{"formula": "Ba2 In1 Sn3 Zn4", "sg": "P-4m2, no. 115", "xc": "r2SCAN meta-GGA", "color coordinate L*": 78, "CIELAB a*": 0.00, "CIE 1976 b* coordinate": -4, "C* (CIELAB color)": 4}
{"formula": "Ca3NiGa3", "sg": "C2/m", "xc": "r2SCAN meta-GGA", "color coordinate L*": 82, "CIELAB a*": -1, "CIE 1976 b* coordinate": 7, "C* (CIELAB color)": 7}
{"formula": "Ba2 Ga10 Pd1", "sg": "I4/mmm, no. 139", "xc": "r2SCAN meta-GGA", "color coordinate L*": 80, "CIELAB a*": -1, "CIE 1976 b* coordinate": -1, "C* (CIELAB color)": 1}
{"formula": "Ca1 Sc3 Se4", "sg": "Cmmm, no. 65", "xc": "r2SCAN meta-GGA", "color coordinate L*": 43, "CIELAB a*": 42, "CIE 1976 b* coordinate": 6, "C* (CIELAB color)": 42}
{"formula": "Y4SnGeN2", "sg": "P-6m2", "xc": "r2SCAN meta-GGA", "color coordinate L*": 78, "CIELAB a*": -1, "CIE 1976 b* coordinate": 0.00, "C* (CIELAB color)": 1}
{"formula": "Y4Rh2In5", "sg": "P2/m", "xc": "r2SCAN meta-GGA", "color coordinate L*": 80, "CIELAB a*": 3, "CIE 1976 b* coordinate": 10, "C* (CIELAB color)": 10}
{"formula": "Sc2Zn6Ge3", "sg": "P-62m", "xc": "r2SCAN meta-GGA", "color coordinate L*": 83, "CIELAB a*": -2, "CIE 1976 b* coordinate": 3, "C* (CIELAB color)": 3}
{"formula": "Ag1 Mg2 Ni1", "sg": "P4/mmm, no. 123", "xc": "r2SCAN meta-GGA", "color coordinate L*": 80, "CIELAB a*": 5, "CIE 1976 b* coordinate": -9, "C* (CIELAB color)": 10}
{"formula": "Ga2 Pd8 Zr1", "sg": "C2/m, no. 12", "xc": "r2SCAN meta-GGA", "color coordinate L*": 79, "CIELAB a*": 0.00, "CIE 1976 b* coordinate": -1, "C* (CIELAB color)": 1}
{"formula": "Pd4Cu3Ag2", "sg": "C2/m", "xc": "r2SCAN meta-GGA", "color coordinate L*": 81, "CIELAB a*": 0.00, "CIE 1976 b* coordinate": 5, "C* (CIELAB color)": 5}
{"formula": "Ag1 Ga12 La4", "sg": "Im-3m, no. 229", "xc": "r2SCAN meta-GGA", "color coordinate L*": 86, "CIELAB a*": -4, "CIE 1976 b* coordinate": 3, "C* (CIELAB color)": 5}
{"formula": "Mg1 Ru1 Si2", "sg": "Cmcm, no. 63", "xc": "r2SCAN meta-GGA", "color coordinate L*": 72, "CIELAB a*": 1, "CIE 1976 b* coordinate": -3, "C* (CIELAB color)": 3}